Computed values

In4PbBi3 (#140)
functional: r²SCAN+rVV10
N_5s(E_F) of In in states/(eV·In atom): 0.12
N_5p(E_F) of In in states/(eV·In atom): 0.20
N_6s(E_F) of Pb in states/(eV·Pb atom): 0.058
N_6p(E_F) of Pb in states/(eV·Pb atom): 0.15
N_6s(E_F) of Bi in states/(eV·Bi atom): 0.023
N_6p(E_F) of Bi in states/(eV·Bi atom): 0.57

La2Ni2InAl (#8)
functional: r²SCAN
N_5d(E_F) of La in states/(eV·La atom): 0.61
N_4f(E_F) of La in states/(eV·La atom): 0.059
N_3d(E_F) of Ni in states/(eV·Ni atom): 0.33
N_5s(E_F) of In in states/(eV·In atom): 0.026
N_5p(E_F) of In in states/(eV·In atom): 0.24
N_3p(E_F) of Al in states/(eV·Al atom): 0.25

AgAu2SnTe4 (I-42m)
functional: r²SCAN+rVV10
N_4d(E_F) of Ag in states/(eV·Ag atom): 0.15
N_5d(E_F) of Au in states/(eV·Au atom): 0.32
N_5s(E_F) of Sn in states/(eV·Sn atom): 0.014
N_5p(E_F) of Sn in states/(eV·Sn atom): 0.068
N_5s(E_F) of Te in states/(eV·Te atom): 0.007
N_5p(E_F) of Te in states/(eV·Te atom): 0.62

MnFe2Rh9 (#123)
functional: r²SCAN
N_3d(E_F) of Mn in states/(eV·Mn atom): 0.46
N_3d(E_F) of Fe in states/(eV·Fe atom): 0.46
N_4d(E_F) of Rh in states/(eV·Rh atom): 0.93

CaFe2Ge3 (#63)
functional: r²SCAN
N_3d(E_F) of Ca in states/(eV·Ca atom): 0.086
N_3d(E_F) of Fe in states/(eV·Fe atom): 0.29
N_4s(E_F) of Ge in states/(eV·Ge atom): 0.016
N_4p(E_F) of Ge in states/(eV·Ge atom): 0.079

SrRh2B2N (#139)
functional: r²SCAN
N_4d(E_F) of Sr in states/(eV·Sr atom): 0.087
N_4d(E_F) of Rh in states/(eV·Rh atom): 0.42
N_2p(E_F) of B in states/(eV·B atom): 0.14
N_2p(E_F) of N in states/(eV·N atom): 0.075

Mg6RhPd (#139)
functional: r²SCAN
N_4d(E_F) of Rh in states/(eV·Rh atom): 0.41
N_4d(E_F) of Pd in states/(eV·Pd atom): 0.15

Sr2CaBiO6 (#148)
functional: r²SCAN
N_4d(E_F) of Sr in states/(eV·Sr atom): 0.070
N_3d(E_F) of Ca in states/(eV·Ca atom): 0.039
N_6s(E_F) of Bi in states/(eV·Bi atom): 0.001
N_6p(E_F) of Bi in states/(eV·Bi atom): 0.008
N_2p(E_F) of O in states/(eV·O atom): 1.02

Ca4Co3In16 (#123)
functional: r²SCAN
N_3d(E_F) of Ca in states/(eV·Ca atom): 0.36
N_3d(E_F) of Co in states/(eV·Co atom): 0.85
N_5s(E_F) of In in states/(eV·In atom): 0.044
N_5p(E_F) of In in states/(eV·In atom): 0.28

Sr2PdAu3Al4 (#115)
functional: r²SCAN
N_4d(E_F) of Sr in states/(eV·Sr atom): 0.55
N_4d(E_F) of Pd in states/(eV·Pd atom): 0.20
N_5d(E_F) of Au in states/(eV·Au atom): 0.094
N_3p(E_F) of Al in states/(eV·Al atom): 0.55

CoAu3Al6 (P3m1)
functional: r²SCAN
N_3d(E_F) of Co in states/(eV·Co atom): 0.31
N_5d(E_F) of Au in states/(eV·Au atom): 0.047
N_3p(E_F) of Al in states/(eV·Al atom): 0.16

Ca3AgAl8 (R3m)
functional: r²SCAN
N_3d(E_F) of Ca in states/(eV·Ca atom): 0.41
N_4d(E_F) of Ag in states/(eV·Ag atom): 0.092
N_3p(E_F) of Al in states/(eV·Al atom): 0.39

SrIn2 (#74)
functional: r²SCAN
N_4d(E_F) of Sr in states/(eV·Sr atom): 0.26
N_5s(E_F) of In in states/(eV·In atom): 0.054
N_5p(E_F) of In in states/(eV·In atom): 0.21

FePd9Sb2 (#123)
functional: r²SCAN
N_3d(E_F) of Fe in states/(eV·Fe atom): 1.23
N_4d(E_F) of Pd in states/(eV·Pd atom): 0.28
N_5s(E_F) of Sb in states/(eV·Sb atom): 0.025
N_5p(E_F) of Sb in states/(eV·Sb atom): 0.48

La5Pd2Au5 (#12)
functional: r²SCAN
N_5d(E_F) of La in states/(eV·La atom): 0.86
N_4f(E_F) of La in states/(eV·La atom): 0.096
N_4d(E_F) of Pd in states/(eV·Pd atom): 0.10
N_5d(E_F) of Au in states/(eV·Au atom): 0.053

La3Ni4Sn4 (#71)
functional: r²SCAN
N_5d(E_F) of La in states/(eV·La atom): 0.79
N_4f(E_F) of La in states/(eV·La atom): 0.076
N_3d(E_F) of Ni in states/(eV·Ni atom): 0.72
N_5s(E_F) of Sn in states/(eV·Sn atom): 0.020
N_5p(E_F) of Sn in states/(eV·Sn atom): 0.52